DFT results

## CuCoS2 in P21/m, monoclinic
B1WC results
conventional cell volume: 124.4 Å³
number of atoms in the cell: 8

## zinc-blende ZnS in F-43m, cubic
PET-OMAD-S (machine-learned potential) results
unit-cell volume (8 atoms): 153.8 Å³

## MgHg3S2Se2 in R3m
DFT-PBEsol results
unit cell volume (hexagonal axes): 632.7 Å³
number of formula units Z: 3
volume per atom: 26.36 Å³

## SnGe in P63/mmc
DFT-PBEsol results
conventional cell volume: 95.03 Å³
number of formula units Z: 2

## Sc3Ru2Au in P4/mmm, tetragonal
hybrid DFT (HSE06) results
cell volume V (6 atoms): 103.5 Å³

## Sr2Mg4Au3In in P-4m2
DFT (r2SCAN) results
cell volume V: 245.9 Å³
number of formula units Z: 1
volume per atom: 24.59 Å³

## InCl in Cmcm, orthorhombic
r²SCAN+rVV10 results
unit cell volume (8 atoms): 225.0 Å³

## NbAg4 in I4/m
hybrid DFT (HSE06) results
cell volume (10 atoms): 174.0 Å³
volume per atom: 17.40 Å³

## ordered AlAs0.5Sb0.5 in Cm, monoclinic
DFT-PBEsol results
unit-cell volume (8 atoms): 163.1 Å³

## TiP in P63/mmc, hexagonal
PET-MAD-S 1.6 (machine-learned potential) results
remark: doubtful: it relaxed to a cell whose proportions differ from the given one's by over 8%
unit cell volume (4 atoms): 61.62 Å³
volume per atom: 15.41 Å³

## La3Al in Pm-3m, cubic
DFT (r2SCAN) results
cell volume V: 123.9 Å³
number of atoms in the cell: 4
volume per atom: 30.98 Å³

## NpIr2Ge2 in I4/mmm
DFT (LDA) results
conventional cell volume: 168.6 Å³
number of atoms in the cell: 10
volume per atom: 16.86 Å³

## Si4GeC2Sn in Cm, monoclinic
DFT-PBE results
unit-cell volume: 275.0 Å³
number of formula units Z: 2
volume per atom: 17.19 Å³

## Ge3C in P-4m2, tetragonal
GFN1-xTB (tight binding) results
unit cell volume (Z = 1): 73.12 Å³

## Al2NP in P3m1
MACE-MPA-0+D3(BJ) (machine-learned potential) results
unit cell volume: 59.16 Å³
number of formula units Z: 1

## YSc2InN4 in I4/mmm
AM05 results
volume of the conventional unit cell: 200.0 Å³
number of formula units Z: 2

## Cr3MoAs4 in P2/m, monoclinic
MACE-MPA-0 (machine-learned potential) results
remark: doubtful: it relaxed to a cell whose proportions differ from the given one's by over 8%
unit cell volume: 129.3 Å³
number of atoms in the cell: 8
volume per atom: 16.16 Å³

## ScInN2 in P2/m, monoclinic
PET-OMat-S (machine-learned potential) results
unit cell volume: 147.5 Å³
number of formula units Z: 3

## In3Al2N4Sb in R3m
DFT (r2SCAN) results
volume of the conventional unit cell (hexagonal axes): 498.5 Å³
number of formula units Z: 3
volume per atom: 16.62 Å³

## MgAu2SiSe4 in Pmn21
hybrid DFT (HSE06) results
unit-cell volume: 416.8 Å³
number of formula units Z: 2

## Ag2Au2In in C2/c, monoclinic
DFT (r2SCAN) results
unit-cell volume: 363.4 Å³
number of atoms in the cell: 20

## half-Heusler LiZnN
r²SCANh results
volume of the conventional unit cell (Z = 4): 114.2 Å³

## Fe2OF3 in Amm2
r²SCAN+U results
cell volume V: 139.2 Å³
number of atoms in the cell: 12

## Co2AgRu4 in Imm2, orthorhombic
DFT-PBEsol results
volume of the unit cell: 181.7 Å³
number of atoms in the cell: 14